Task: estimate the r2SCAN shifted to the HSE06 gap result for OsBi$_{2}$SrO$_{8}$ (Cmmm, #65).
Answer: refractive index at 589 nm for light polarized along a 0.73, index of refraction for b-polarized light (589 nm) 2.28 and n (E ∥ c, λ = 589 nm) 2.74

Q: What does HSE give for the $\mathrm{H_{i}}$ defect in GaMg$_{2}$AgTe$_{4}$ (I-42m, #121)?
A: The (1+/1-) CTL above the VBM is 1.15 eV and the (1+/1-) CTL below the CBM is 1.03 eV.